First-principles data

Within r²SCAN+rVV10, CsRbNaBi [P6_3mc] is found to have a Bi 6p PDOS per atom integrated over occupied states of 4.7 and an occupied Bi 6p band centre relative to the VBM of -0.44 eV.
Au3Sn2Si3P6 [I-43m] was studied in hybrid DFT (HSE06), where its calculated smallest direct gap equals 0.29 eV.
MgHf2Rh4Sn [R-3m] was studied in DFT (r2SCAN), where its avg. Bader vol. (Mg) equals 5.2 Å³, its avg. Bader vol. (Hf) equals 12.9 Å³, its avg. Bader vol. (Rh) equals 20.8 Å³ and its avg. Bader vol. (Sn) equals 16.9 Å³.
Within DFT (r2SCAN), NaAg2Cl3 [Immm] is found to have a formation energy of -1.04 eV atom⁻¹.
Within r²SCAN+rVV10, a HfS2 (0001)/Cs2TeCl6 (111) junction is found to have a work of separation W_sep of 0.25 J m-2, a minimum interfacial distance of 3.74 Å and an interfacial dipole shift of 0.17 eV.
ScTi3 [P63/mmc] was studied in DFT (r2SCAN), where its plasma energy ħω_p equals 3.05 eV, its rms band velocity at the Fermi level equals 2.77 ×10⁵ m/s, its bulk resistivity × electron mean free path equals 16.1 ×10⁻¹⁶ Ω m², its ωp,min equals 2.76 eV, its maximum Drude plasma frequency equals 3.19 eV and its ρλ along the most favorable axis equals 15.5 ×10⁻¹⁶ Ω m².
KAgPdF6 [P312] was studied in DFT (r2SCAN), where its non-SOC r2SCAN band gap equals 1.48 eV.
Within DFT (r2SCAN), PdNi3GeSi [P3m1] is found to have a volume per atom of 12.0 Å³ per atom.
RbAuUTe3 [Cmcm] was studied in r²SCAN+rVV10, where its E_above_hull equals 0.0 meV/atom, its E_coh equals 3.96 eV atom⁻¹, its ρ_calc equals 7.50 g cm⁻³ and its SOC-corrected formation energy equals -0.933 eV atom⁻¹.
Within hybrid DFT (HSE06), Ca3RuFe2O9 [P4/mmm] is found to have a calculated bandgap of 0.00 eV.
Within r²SCAN+rVV10, Pt5SiSb [P4/mmm] is found to have a ρ_calc of 16.73 g cm⁻³, an E_coh of 5.90 eV atom⁻¹ and an electronic density of states at the Fermi level N(EF) of 0.428 per eV per atom.
La2Ni5Cu12 [R-3m] was studied in DFT (r2SCAN), where its La 5d PDOS per atom integrated over occupied states equals 2.5, its barycentre of the filled part of the La 5d band referenced to the Fermi energy equals -3.00 eV, its La 4f PDOS per atom integrated over occupied states equals 0.2, its barycentre of the filled part of the La 4f band referenced to the Fermi energy equals -2.20 eV, its Ni 3d PDOS per atom integrated over occupied states equals 8.9 and its barycentre of the filled part of the Ni 3d band referenced to the Fermi energy equals -1.68 eV.